| Compound | Space group | System | Method | Volume [Å³ per atom] |
|---|---|---|---|---|
| Ni3AgSn2Sb | Cm | -3% biaxial strain in the (100) plane | hybrid DFT (HSE06) | 16.9 |
| Ni5AlAs | P4/mmm | - | LAK | 12.4 |